Simulation summary

Crystal & Space group & Method & Remark & Bulk/shear modulus ratio & Longitudinal wave speed c_L [km s⁻¹] & Speed of sound (transverse waves) [km s⁻¹] & Average sound velocity [km s⁻¹] & Debye temperature [K] & Theoretical minimum κ_L [W/(m K)] \\
\hline
TlBO2 & P41 & r2SCAN & - & 1.62 & 2.51 & 1.46 & 1.62 & 191 & 0.47 \\
SrNiSi₂O₆ & C2/c, #15 & r2SCAN+U & - & 1.83 & 7.16 & 4.02 & 4.48 & 591 & 1.7 \\
La₂Co₂SnGeC & Cm, #8 & r2SCAN & metallic, and in good metals electrons carry most of the heat & 2.75 & 4.17 & 2.06 & 2.32 & 256 & 0.64 \\
Ba₄SrB₃N₆ & Im3̄m, #229 & r2SCAN & metallic, and in good metals electrons carry most of the heat & 2.62 & 4.81 & 2.42 & 2.71 & 306 & 0.77 \\
GeSi2P4 & P-42m & r2SCAN & - & 1.31 & 6.89 & 4.24 & 4.67 & 519 & 1.2 \\
HfZrCSe & P-3m1 & r2SCAN & metallic, and in good metals electrons carry most of the heat & 1.42 & 5.84 & 3.52 & 3.89 & 458 & 1.1 \\
Sr₃CaY₃Se₈ & R3̄m, #166 & r2SCAN+rVV10 & metallic, and in good metals electrons carry most of the heat & 1.58 & 4.62 & 2.70 & 3.00 & 294 & 0.60 \\
Ba₄Cr₂TaS₉ & P321, #150 & r2SCAN & - & 1.76 & 4.42 & 2.51 & 2.79 & 288 & 0.63 \\
Ta₄Pt₅Zn & P4/mmm, #123 & r2SCAN & metallic, and in good metals electrons carry most of the heat & 2.09 & 4.66 & 2.52 & 2.81 & 334 & 0.86 \\
Sc₂GaAl₂ & Amm2, #38 & r2SCAN & metallic, and in good metals electrons carry most of the heat & 1.37 & 6.68 & 4.06 & 4.49 & 506 & 1.2 \\
Ti3Ir2Pt & Cmmm & r2SCAN & metallic, and in good metals electrons carry most of the heat & 2.61 & 5.14 & 2.59 & 2.91 & 351 & 0.94 \\
FeCu₃Al₆ & P3m1, #156 & r2SCAN & metallic, and in good metals electrons carry most of the heat & 1.39 & 6.92 & 4.19 & 4.63 & 568 & 1.4 \\